According to r2SCAN, intermetallic Mn₃Rh₃Ir₂ in Cmmm has a maximum local magnetic moment of 3.59 μB, a saturation magnetic polarisation J_s of 0.28 T, a Fermi-level spin polarization magnitude of 40 % and an energetic preference for ferromagnetism over the lowest-lying alternative ordering of -163 meV per magnetic atom.
At the r2SCAN+U level, the nickel aluminum chromium oxide NiAlCrO₄ in P4₁22 shows a maximum local magnetic moment of 2.43 μB, a saturation magnetic polarisation J_s of 0.00 T and an energetic preference for ferromagnetism over the lowest-lying alternative ordering of -9 meV per magnetic atom.
At the r2SCAN+rVV10 level, Na₂MnSbCl in P4/nmm shows a maximum local magnetic moment of 4.08 μB, a saturation magnetic polarisation J_s of 0.00 T and an energetic preference for ferromagnetism over the lowest-lying alternative ordering of -357 meV per magnetic atom.
At the r2SCAN level, Ba3Fe2O6 in Cm shows a maximum local magnetic moment of 3.46 μB, a saturation magnetic polarisation J_s of 0.00 T and an energetic preference for ferromagnetism over the lowest-lying alternative ordering of -246 meV per magnetic atom.
According to r2SCAN, VMoF6 in Fm-3m has a maximum local magnetic moment of 1.62 μB and a saturation magnetic polarisation J_s of 0.00 T.
At the r2SCAN+U level, the manganese thorium iodide MnThI₆ in R3̄ shows a maximum local magnetic moment of 4.65 μB, a saturation magnetic polarisation J_s of 0.00 T and an energetic preference for ferromagnetism over the lowest-lying alternative ordering of -1 meV per magnetic atom.
At the r2SCAN+rVV10 level, K₄CrSe₂Cl₃ in P6₃/mmc (remark: the magnetic order is undecided) shows a maximum local magnetic moment of 3.11 μB, a saturation magnetic polarisation J_s of 0.13 T and an energetic preference for ferromagnetism over the lowest-lying alternative ordering of 0.0 meV per magnetic atom.
At the r2SCAN level, Gd4O5F2 in R-3m shows a maximum local magnetic moment of 6.85 μB, a saturation magnetic polarisation J_s of 0.00 T and an energetic preference for ferromagnetism over the lowest-lying alternative ordering of -3 meV per magnetic atom.